Q: What does r2SCAN give for cubic Ag₃(SeO₄)F in P4̄3m, no. 215?
A: The formation energy is -0.7 eV per atom.

Q: What does r2SCAN+U+rVV10 give for trigonal CsNaMnCl₆ in P312, no. 149?
A: The formation energy is -1.5 eV per atom.

Q: What does r2SCAN+rVV10 give for monoclinic Sr₆AsP₂N in P2₁/c, no. 14?
A: The formation energy is -1.1 eV per atom.

Q: What does r2SCAN give for SnZn3 in Pm-3m?
A: The formation energy is 0.2 eV per atom.